At the vdW-DF3-opt1 level, Mn1 Pb1 Rh1 Ti1 (F4̄3m, #216) shows a cell volume per atom of 15 Å³/atom.

At the PET-OMAD-S (machine-learned potential) level, Cd2 Hg1 Te3 (P3m1, #156) shows a modulus of rigidity (Hill average) of 11.99 GPa, a Hill-averaged Young's modulus of 32.69 GPa, a c11 of 59.96 GPa, a c12 of 31.72 GPa, a c13 of 27.81 GPa and a c33 of 64.08 GPa.